DFT results

orthorhombic SrAg6Au6 (space group Immm) by DFT-r2SCAN → density of states at the Fermi energy including spin-orbit interaction 0.26 per eV per atom